DFT results

| Crystal | Space group | Theory | Isobaric heat capacity Cp at 300 K from r2SCAN with a Hubbard U correction [J/(mol K)] |
|---|---|---|---|
| Be2Fe2GeSiO8 | R3 | r2SCAN+U, quasi-harmonic to first order, at constant pressure, with the electrons' part, if any | 231 |
| CoMn2O4 | I41/amd | r2SCAN+U, quasi-harmonic to first order, at constant pressure, with the electrons' part, if any | 135.1 |
| TiPt2O6 | P21212 | r2SCAN+U, quasi-harmonic to first order, at constant pressure, with the electrons' part, if any | 162.0 |
| AlBe3CuO5 | R3m | r2SCAN+U, quasi-harmonic to first order, at constant pressure, with the electrons' part, if any | 150 |
| TiRhSbO6 | P42nm | r2SCAN+U, quasi-harmonic to first order, at constant pressure, with the electrons' part, if any | 162.9 |
| BaGd2NiO5 | Immm | r2SCAN+U, quasi-harmonic to first order, at constant pressure, with the electrons' part, if any | 195.3 |
| CaCu3O4 | Pm-3n | r2SCAN+U, quasi-harmonic to first order, at constant pressure, with the electrons' part, if any | 162.4 |
| Ni2GeO4 | Fd-3m | r2SCAN+U, quasi-harmonic to first order, at constant pressure, with the electrons' part, if any | 130.9 |